DFT results

According to TM, Hf1 Mg1 Te4 Tl2 [I-42m, #121] has a volume of 31.9 Å^3/atom.